{"compound": "YFe2CoH6", "space_group": "#38", "method": "DFT-LDA", "cell volume V (20 atoms) [Å³]": 139.4}
{"compound": "Hf3Ge2", "space_group": "#127", "method": "r2SCAN meta-GGA", "cell volume V (Z = 2) [Å³]": 187.0}
{"compound": "K2Cd3O4", "space_group": "#15", "method": "r2SCAN meta-GGA", "cell volume V (36 atoms) [Å³]": 621.4}
{"compound": "HfTaPb5Te", "space_group": "#129", "method": "r2SCAN+rVV10", "cell volume V [Å³]": 443.7, "number of atoms in the cell": 16}